First-principles data

## hexagonal gallium nitride, pair made of a substitutional As impurity at the N site and a substitutional Li impurity at the Ga site
HSE results
remark: As_N–Li_Ga(+4) can rearrange into a lower defect; As_N–Li_Ga(+4) may not be converged; As_N–Li_Ga(+2) can rearrange into a lower defect; As_N–Li_Ga(+2) has rearranged away from the named sites; As_N–Li_Ga can rearrange into a lower defect; a lower state of As_N–Li_Ga(+4) may be missing
transition level (+4/+2) above E_v: 0.21 eV
transition level (+4/+2) below E_c: 2.99 eV

## wurtzite aluminum nitride in P6_3mc, pair made of a substitutional O impurity at the N site and a substitutional Ti impurity at the Al site
PBE0 results
remark: at or just beyond a band edge in HSE06
double acceptor level (−1/−2) above E_v: 5.99 eV
double acceptor level (−1/−2) below E_c: 0.33 eV

## β-strontium orthosilicate, O vacancy, crystallographic site 4e, x/a = 0.15, y/b = 0.68, z/c = 0.64
r2SCAN with HSE06 band edges results
remark: further charges may be stable
transition level (+2/0) above E_v: 3.47 eV
transition level (+2/0) below E_c: 2.86 eV

## Ca5Si2N6 in C2/m, Si antisite on the N site, 4i site at (0.39, 0, 0.58)
r2SCAN with HSE06 band edges results
acceptor ionization energy (0/−1): 1.68 eV
acceptor level (0/−1) below E_c: 2.04 eV

## calcite-type scandium borate, substitutional Cl impurity at the O site
DD-RSH-CAM results
remark: further charges may be stable
donor level (+1/0) above E_v: 7.31 eV
donor ionization energy (+1/0): 1.08 eV

## Bi3ScO6 in R-3, interstitial H
HSE results
transition level (+1/−1) above E_v: 2.62 eV
transition level (+1/−1) below E_c: 0.84 eV

## CdSnSbP in Cc, substitutional O impurity at the Sb site
HSE results
donor level (+1/0) above E_v: 0.59 eV
donor ionization energy (+1/0): 0.00 eV

## MgGa2SnAs4 in I-42m, substitutional Tb impurity at the Mg site
HSE results
remark: 4f levels left out
donor level (+1/0) above E_v: 1.17 eV
donor ionization energy (+1/0): 0.00 eV

## rock-salt calcium sulfide in Fm-3m, S vacancy
HSE results
remark: further charges may be stable
double donor level (+2/+1) above E_v: 1.62 eV
double donor level (+2/+1) below E_c: 1.79 eV
donor level (+1/0) above E_v: 2.76 eV
donor ionization energy (+1/0): 0.66 eV

## La2Si2O7 (lanthanum disilicate) in C2/m, substitutional Eu impurity at the La site
HSE results
acceptor ionization energy (0/−1): 4.00 eV
acceptor level (0/−1) below E_c: 2.22 eV

## Cs2NaErCl6 in Fm-3m, O on Cl's site
r2SCAN+rVV10 with HSE06 band edges results
remark: 4f levels left out
donor level (+1/0) above E_v: 1.71 eV
donor ionization energy (+1/0): 5.01 eV
acceptor ionization energy (0/−1): 2.38 eV
acceptor level (0/−1) below E_c: 4.34 eV

## Ga3AlN4 in Cm, N on Ga's site, site 2a at 0 0 0
r2SCAN with HSE06 band edges results
double donor level (+2/+1) above E_v: 0.61 eV
double donor level (+2/+1) below E_c: 3.12 eV
donor level (+1/0) above E_v: 1.93 eV
donor ionization energy (+1/0): 1.80 eV
acceptor ionization energy (0/−1): 2.50 eV
acceptor level (0/−1) below E_c: 1.23 eV

## RhGeTe in Pbca, H in an interstitial position
HSE results
donor level (+1/0) above E_v: 0.66 eV
donor ionization energy (+1/0): 0.00 eV

## cubic yttrium oxide, substitutional Zn impurity at the Y site
PBE0 results
remark: the host may rearrange around Zn_Y(+1)
donor level (+1/0) above E_v: 1.20 eV

## Sr5Ti2N6 in C2/c, substitutional Li impurity at the Sr site, Wyckoff position 8f (0.04, 0.24, 0.0)
DD-RSH-CAM results
remark: further charges may be stable
acceptor ionization energy (0/−1): 0.73 eV
acceptor level (0/−1) below E_c: 2.35 eV

## LiBaAs in P-6m2, Li vacancy
HSE results
transition level (+3/−1) above E_v: 0.13 eV
transition level (+3/−1) below E_c: 1.10 eV